Calculations on Ti6PtIn [Fm-3m] with r2SCAN yield a volume of the conventional unit cell of 545.9 Å³, a number of formula units Z of 4 and a volume per atom of 17.06 Å³.
Calculations on baddeleyite TiO2 with MACE-MPA-0 (machine-learned potential) yield a conventional cell volume of 119.5 Å³ and a number of atoms in the cell of 12.
With PET-OMat-S (machine-learned potential), we obtain for AlGa2N3 [P3m1] a conventional cell volume (12 atoms) of 136.5 Å³.
Calculations on SnP3 [R-3m] with r2SCAN+rVV10 yield a volume of the unit cell (hexagonal axes) of 500.4 Å³ and a number of formula units Z of 6.
With HSE06, we obtain for Sr2WO5 [C2/c] a volume of the unit cell of 470.3 Å³ and a number of formula units Z of 4.
Calculations on CsNa3 [P4/mmm] with PBEsol yield a volume of the conventional unit cell of 203.1 Å³, a number of formula units Z of 1 and a volume per atom of 50.77 Å³.
Calculations on Sr2ScNbO6 [I4/m] with SevenNet-l3i5 (machine-learned potential) yield a conventional cell volume (Z = 2) of 271.0 Å³.
Calculations on xenotime YbPO4 with revPBE+D3 yield a volume of the unit cell (24 atoms) of 284.9 Å³.
Calculations on SnSiS2Se2 [P1] with r2SCAN+D3(BJ) yield a conventional cell volume (6 atoms) of 133.3 Å³.
Calculations on MnF2 [Pbcn] with r2SCAN+U yield a cell volume V of 154.7 Å³ and a number of formula units Z of 4.
Calculations on Li3UO4 [Pmmm] with PBEsol yield a cell volume of 90.33 Å³, a number of formula units Z of 1 and a volume per atom of 11.29 Å³.
With vdW-DF-C09, we obtain for beta-GaS a unit-cell volume (8 atoms) of 172.5 Å³ and a volume per atom of 21.56 Å³.
Calculations on Li2PbGeS4 [I-42m] with PBEsol yield a unit-cell volume of 324.2 Å³ and a number of atoms in the cell of 16.
With SevenNet-l3i5 (machine-learned potential), we obtain for Cs2FI [P4/mbm] a cell volume of 359.6 Å³, a number of atoms in the cell of 8 and a volume per atom of 44.96 Å³.
Calculations on HfThSi2O8 [I-4m2] with PBEsol yield a volume of the unit cell (Z = 2) of 288.4 Å³.
With r2SCAN+rVV10, we obtain for Ba2SiSe4 [P21/m] a unit-cell volume (Z = 2) of 419.9 Å³.
Calculations on LiTiRhSn [F-43m] with PBEsol yield a unit-cell volume of 240.6 Å³ and a number of formula units Z of 4.
Calculations on Zn2HfGeO6 [R3] with r2SCAN yield a cell volume V (hexagonal axes) of 637.9 Å³ and a number of atoms in the cell of 60.
Calculations on chalcopyrite CuAlSe2 [I-42d] with r2SCAN+rVV10 yield a volume of the unit cell (Z = 4) of 341.8 Å³ and a volume per atom of 21.36 Å³.
With PET-OMat-S (machine-learned potential), we obtain for Mg3TeS2 [Cmc21] a volume of the unit cell of 631.3 Å³, a number of formula units Z of 4 and a volume per atom of 26.31 Å³.
With PET-MAD-S 1.6 (machine-learned potential), we obtain for thortveitite (Sc2Si2O7) [C2/m] a cell volume (22 atoms) of 253.4 Å³.
With PBEsol, we obtain for Ge3N4 [I-43d] a volume of the conventional unit cell of 316.1 Å³ and a number of formula units Z of 4.
Calculations on Si4GeC3 [P-43m] with PBE yield a unit cell volume (8 atoms) of 103.6 Å³ and a volume per atom of 12.94 Å³.
Calculations on Al2SeS [P63mc] with LDA yield a conventional cell volume of 179.2 Å³ and a number of formula units Z of 2.